Calculated properties

Formula & Symmetry & Method & Enthalpy of formation [eV atom⁻¹] \\
\hline
Hf$_{3}$Ni$_{2}$Ge$_{4}$ & No. 12 & r²SCAN+rVV10 & -0.60 \\